Computed values

r²SCAN run on Nb3Sb2Te5 in I-43m, at 300 kelvin finished: cubic-to-harmonic force ratio in percent at classical thermal displacements = 12, percentage share of four-phonon interactions in the scattering of heat-conducting phonons = 2, percentage of lattice thermal conductivity from wave-like tunnelling = 2
r²SCAN+U run on CrNb2O6 in C2/c, at 300 K finished: cubic-to-harmonic force ratio in percent at classical thermal displacements = 15, percentage share of four-phonon interactions in the scattering of heat-conducting phonons = 7, percentage of lattice thermal conductivity from wave-like tunnelling = 9